With r²SCAN, we obtain for Sc3NiPd2 [P4/mmm] a phonon energy ħω below which 50% of the resistivity ρ(77 K) arises of 9.2 meV.

Calculations on Ca2Cu [Pnma] with r²SCAN yield a phonon energy ħω below which 50% of the resistivity ρ(77 K) arises of 10 meV.

With r²SCAN, we obtain for Ti4GeC3 MAX phase a phonon energy ħω below which 50% of the resistivity ρ(77 K) arises of 14 meV.

Calculations on LaNi2Si [R-3m] with r²SCAN yield a phonon energy ħω below which 50% of the resistivity ρ(77 K) arises of 12 meV.

With r²SCAN, we obtain for Ti3Se [Cmcm] a phonon energy ħω below which 50% of the resistivity ρ(77 K) arises of 16 meV.

Calculations on Zr2Cd [I4/mmm] with r²SCAN yield a phonon energy ħω below which 50% of the resistivity ρ(77 K) arises of 13 meV.

With r²SCAN, we obtain for Ca5Pd2 [C2/c] a phonon energy ħω below which 50% of the resistivity ρ(77 K) arises of 7.9 meV.

Calculations on YHf2N3 [P-3m1] with PBEsol with spin–orbit coupling yield a phonon energy ħω below which 50% of the resistivity ρ(77 K) arises of 18 meV.

With r²SCAN, we obtain for CaCu4P2 [P4_2/mnm] a phonon energy ħω below which 50% of the resistivity ρ(77 K) arises of 14 meV.

Calculations on Ca2NiPt2 [Immm] with PBEsol with spin–orbit coupling yield a phonon energy ħω below which 50% of the resistivity ρ(77 K) arises of 11 meV.

With r²SCAN, we obtain for Zr6Ni16Ge7 [Fm-3m] a phonon energy ħω below which 50% of the resistivity ρ(77 K) arises of 18 meV.

With r²SCAN, we obtain for Pr3Cu4Sn4 [Immm] a phonon energy ħω below which 50% of the resistivity ρ(77 K) arises of 11 meV.